DFT results

CaMg2Sb2 (P-3m1)
functional: PBE
unit cell volume (5 atoms): 144.4 Å³

Hf2Ir2CoNiAlGa (I2_12_12_1)
functional: MACE-MPA-0 (machine-learned potential)
remark: doubtful: it relaxed to a cell whose proportions differ from the given one's by over 8%
unit cell volume: 481.0 Å³
number of formula units Z: 4

TaRhNiMn (I-4m2)
functional: PBEsol
conventional cell volume: 105.3 Å³
number of atoms in the cell: 8
volume per atom: 13.16 Å³

BaCuF6 (R-3m)
functional: r2SCAN
cell volume V (hexagonal axes): 328.1 Å³
number of atoms in the cell: 24

CoCuAl5 (Cm)
functional: PBEsol
cell volume: 195.9 Å³
number of formula units Z: 2

CoCuAl2 (P3m1)
functional: PBEsol
conventional cell volume: 156.1 Å³
number of atoms in the cell: 12

Co2GeTe5 (C2/m)
functional: r²SCAN+rVV10
unit cell volume: 783.0 Å³
number of formula units Z: 4

CdAt2 (I-42d)
functional: PBEsol
conventional cell volume (12 atoms): 514.8 Å³

Ga3AlAs3Sb (Cm)
functional: PBEsol
unit cell volume: 389.8 Å³
number of formula units Z: 2

ScAl2N3 (Imm2)
functional: PBEsol
unit cell volume: 139.7 Å³
number of formula units Z: 2

La4Ga3Sn (Pmm2)
functional: r2SCAN
cell volume: 234.0 Å³
number of atoms in the cell: 8

CsTlO2 (P6_3/mmc)
functional: r2SCAN
volume of the conventional unit cell (Z = 2): 146.0 Å³
volume per atom: 18.25 Å³